Computed values

At the r2SCAN level, YBiV2O8 (I-4m2, no. 119) (remark: signs depend on the cell's orientation) shows an EO coefficient r13 of 4.83 pm/V and an EO coefficient r51 of 0.82 pm/V. At the r²SCAN and r²SCAN+rVV10 level, half-Heusler LiMgBi (remark: signs depend on the cell's orientation) shows an EO coefficient r41 of 3.90 pm/V. According to r2SCAN, Ba2ZrTiN4 (P4mm, no. 99) (remark: signs depend on the cell's orientation) has an EO coefficient r51 of 2.65 pm/V, an EO coefficient r13 of 2.27 pm/V and an EO coefficient r33 of 1.80 pm/V. According to r²SCAN and r²SCAN+rVV10, Bi3InS6 (R3m, no. 160) (remark: signs depend on the cell's orientation) has an EO coefficient r33 of -1.70 pm/V, an EO coefficient r51 of 0.86 pm/V, an EO coefficient r22 of -0.71 pm/V and an EO coefficient r13 of -0.01 pm/V. According to r2SCAN, YScIn2O6 (R3) (remark: signs depend on the cell's orientation) has an EO coefficient r33 of 2.70 pm/V, an EO coefficient r11 of -0.69 pm/V, an EO coefficient r22 of -0.44 pm/V, an EO coefficient r51 of -0.25 pm/V, an EO coefficient r41 of 0.03 pm/V and an EO coefficient r13 of 0.03 pm/V. According to r²SCAN and r²SCAN+rVV10, Sr2ZnSbAs (Cmc21, no. 36) (remark: signs depend on the cell's orientation) has an EO coefficient r51 of -1.46 pm/V, an EO coefficient r23 of -1.04 pm/V, an EO coefficient r13 of -0.82 pm/V, an EO coefficient r33 of -0.20 pm/V and an EO coefficient r42 of 0.10 pm/V. According to r2SCAN, Al4C2SeS (I-4) (remark: signs depend on the cell's orientation) has an EO coefficient r63 of 0.76 pm/V, an EO coefficient r41 of 0.74 pm/V, an EO coefficient r13 of 0.05 pm/V and an EO coefficient r51 of 0.05 pm/V. At the r²SCAN and r²SCAN+rVV10 level, BaGa2Se4 (I422, no. 97) (remark: signs depend on the cell's orientation) shows an EO coefficient r41 of -0.27 pm/V. At the r²SCAN and r²SCAN+U level, Ca2W3O8 (Cm, no. 8) (remark: signs depend on the cell's orientation) shows an EO coefficient r53 of 2.96 pm/V, an EO coefficient r31 of 2.55 pm/V, an EO coefficient r33 of 2.07 pm/V, an EO coefficient r51 of -1.98 pm/V, an EO coefficient r42 of -1.45 pm/V and an EO coefficient r11 of 1.41 pm/V. According to r2SCAN, Ca2ZnSi2O7 (P-421m) (remark: signs depend on the cell's orientation) has an EO coefficient r41 of 0.55 pm/V and an EO coefficient r63 of 0.16 pm/V. According to r²SCAN and r²SCAN+rVV10, ZnGaAlTe3Se (P1) (remark: signs depend on the cell's orientation) has an EO coefficient r21 of 0.16 pm/V, an EO coefficient r31 of 0.12 pm/V, an EO coefficient r13 of -0.11 pm/V, an EO coefficient r61 of -0.09 pm/V, an EO coefficient r53 of 0.04 pm/V and an EO coefficient r12 of 0.02 pm/V. According to r2SCAN, CuGaSeS (Cc) (remark: signs depend on the cell's orientation) has an EO coefficient r51 of 2.72 pm/V, an EO coefficient r13 of 2.57 pm/V, an EO coefficient r42 of -2.54 pm/V, an EO coefficient r23 of -2.44 pm/V, an EO coefficient r53 of 0.95 pm/V and an EO coefficient r31 of 0.62 pm/V. According to r2SCAN, scandium metaphosphate (Cc, no. 9) (remark: signs depend on the cell's orientation) has an EO coefficient r42 of 1.03 pm/V, an EO coefficient r23 of 0.88 pm/V, an EO coefficient r11 of 0.57 pm/V, an EO coefficient r13 of -0.41 pm/V, an EO coefficient r33 of -0.30 pm/V and an EO coefficient r21 of 0.30 pm/V. At the r²SCAN and r²SCAN+rVV10 level, ZnIn2Te3S (P1, no. 1) (remark: signs depend on the cell's orientation) shows an EO coefficient r63 of -5.57 pm/V, an EO coefficient r52 of -5.07 pm/V, an EO coefficient r41 of -4.88 pm/V, an EO coefficient r53 of 1.33 pm/V, an EO coefficient r13 of 1.09 pm/V and an EO coefficient r31 of 0.81 pm/V. At the r2SCAN level, silver tetracyanoborate (P-43m, no. 215) (remark: signs depend on the cell's orientation) shows an EO coefficient r41 of 0.36 pm/V. At the r2SCAN level, ScAl7N8 (Cm, no. 8) (remark: signs depend on the cell's orientation) shows an EO coefficient r51 of 0.07 pm/V, an EO coefficient r13 of 0.05 pm/V, an EO coefficient r53 of 0.03 pm/V and an EO coefficient r62 of 0.02 pm/V.